DFT (PBEsol) predicts that Ag2 Se1 Te2 Zr1 [Cmc21, orthorhombic] has a formation energy of -0.5 eV per atom. r2SCAN+rVV10 predicts that the (110) surface of rock-salt LaSe [Fm-3m] (ending in LaSe over LaSe) has a surface energy per unit area of 1.1 J m-2. DFT (PBEsol) predicts that skutterudite CeFe4P12 has a mean atomic volume of 13 A^3/atom. DFT (r2SCAN) gives a NbGa3/Cd2SeTe(001) Schottky junction an interfacial energy of 1.10 J m-2. r2SCAN-L gives zinc-blende aluminum monophosphide a lattice constant a of 5.463 angstrom. In experiments on AlP (F-43m), a = 5.45 Å (300 K). r2SCAN+rVV10 predicts that Ge2 O9 Ti1 Zn3 [P-3, trigonal] has an energy separation to the next conduction band at the CBM of 0.30 eV, a minimum VB1–VB2 splitting over states near the VBM of 0.00 eV, a hole effective mass in the lightest direction of 3.72 m_0, a largest principal effective mass of holes of 6.24 m_0, a magnitude of the exchange splitting of the valence band edge of 0.00 eV and an energy separation between the highest and second-highest valence bands at the VBM k-point of 0.19 eV. r2SCAN + spin-orbit coupling gives technetium(III) bromide [P63/mcm, hexagonal] an anisotropy constant K of 1.25 MJ/m³. SevenNet-0 (machine-learned potential) gives ordered K0.25Na0.75I [Cmmm, orthorhombic] a G_VRH of 5.77 GPa, an E_VRH of 15.00 GPa, a polycrystalline Poisson's ratio ν (Hill average) of 0.299, an aggregate compressional wave velocity V_P of 2.426 km s⁻¹, a transverse elastic wave velocity in the polycrystal of 1.300 km s⁻¹ and a θ_D from elastic constants of 129.2 K. DFT (PBEsol) gives Hf1 In3 Nb2 Ti6 [Cmmm, orthorhombic] (biaxially strained by -1.2% in the (001) plane) (remark: without LO-TO splitting) a highest phonon wavenumber at q = 0 (without LO–TO splitting) of 248 cm^-1. r2SCAN+D3(BJ) gives chromium(IV) oxide [R3m, rhombohedral] a lowest ω_opt(Γ) (< 0 if imaginary) of 481.9 cm^-1. DFT (r2SCAN) predicts that Ag1 In1 Pt2 [P4/mmm, tetragonal] has a bulk modulus B_0 of 174 GPa. DFT (r2SCAN) gives a (0 1 0)-oriented Be2 Mg1 Se3 surface [Cc, monoclinic] (top layer MgBeSe, then Se) a surface energy per unit area of 0.5 J m-2. r2SCAN+rVV10 gives N1 Sc3 Tl1 [Pm-3m, cubic] a bulk modulus B_0 of 118 GPa. r2SCAN+rVV10 predicts that At1 Br3 Cs4 [Cmmm, orthorhombic] has an At-site V_zz of 2.38 ×10²¹ V/m² and a η_Q(At) of 0.77. DFT (r2SCAN) gives Al2 Co1 Ir2 Ti2 V1 [P-4m2, tetragonal] (remark: metallic, and in good metals electrons carry most of the heat) a Pugh's ductility index (B/G) of 1.74, a speed of longitudinal sound waves of 6.09 km s⁻¹, a shear sound velocity of 3.47 km s⁻¹, an average acoustic velocity of 3.86 km s⁻¹, a Debye temp. of 476 K and a minimum lattice thermal conductivity of 1.2 W/(m K). HSE06 with spin-orbit coupling gives As1 Bi1 Cd1 Cs2 Sr1 [Pmc21, orthorhombic] a CBM spin splitting (HSE06) of 83 meV, a coefficient of the k-linear term in the conduction-band-edge spin splitting calculated with HSE06 of 2.39 eV Å, a proportion of Rashba-type spin texture at the CB edge calculated with HSE06 of 70 %, a uniaxial spin fraction at the CB edge (HSE06) of 96 %, a HSE06 overall share of conduction-band-edge spins along a single axis of 95 % and a valley splitting at the valence band maximum (HSE06) of 0.000 meV. DFT (r2SCAN) gives B1 H1 Na2 O2 [Cmcm, orthorhombic] an energy above the convex hull of 72 meV per atom, a cohesive energy E_c of 4.41 eV per atom and a D_calc of 2.19 g/cm^3. DFT (r2SCAN) predicts that Ba1 Mg2 O7 Sn2 [I4/mmm, tetragonal] has an electron Fröhlich coupling constant of 1.65, an e⁻ polaron binding energy of 107 meV, a polaron-renormalized electron effective mass of 0.44 m_0, a Fröhlich α (holes) of 4.19, a hole polaron binding energy of 280 meV and an effective longitudinal optical phonon frequency of 63 meV. r2SCAN+rVV10 predicts that Cd1 Cl1 Sb1 Se2 [C2/m, monoclinic] has a first-neighbor distance r(Sb–Se) of 2.63 angstrom, a first-neighbor distance r(Cd–Cl) of 2.67 angstrom and a first-neighbor distance r(Cd–Se) of 2.71 angstrom. r2SCAN+U predicts that Br6 Na2 Np1 Tl1 [R3, rhombohedral] has a number of 6s electrons per thallium atom in filled states of 2.0, a DOS-weighted average of E − E_VBM over occupied Tl 6s states of -4.08 eV, a number of 6p electrons per thallium atom in filled states of 0.7, a number of 6d electrons per neptunium atom in filled states of 1.7, a number of 5f electrons per neptunium atom in filled states of 4.2 and a DOS-weighted average of E − E_VBM over occupied Np 5f states of -0.31 eV. vdW-DF-cx gives TaIr2 [Fd-3m] (on the lattice of TaCo2) a N(E) within ~0.2 eV of E_F of 0.849 states/eV per atom. rSCAN gives Cd1 Sb2 Zn2 [P-3m1, trigonal] a N(E) within ~0.4 eV of E_F of 0.251 states/eV per atom. DFT (PBEsol) gives C5 Mo2 Si2 Ti1 [R3m, rhombohedral] (biaxially strained by +2% in the (0001) plane) (remark: without LO-TO splitting) a highest phonon wavenumber at q = 0 (without LO–TO splitting) of 758 cm^-1. DFT (r2SCAN) predicts that Ag1 Rh1 W2 [I4/mmm, tetragonal] has a N(E) within ~0.2 eV of E_F of 0.874 states/eV per atom, an average Fermi velocity of 3.661 10⁵ m/s, a Drude ħω_p (rms average over x, y and z) of 5.160 eV, a basal-plane Drude plasma energy ħω_p of 5.456 eV, an ω_p ∥ c of 4.511 eV and a bulk resistivity × MFP, directional mean of 9.582 10⁻¹⁶ Ω m².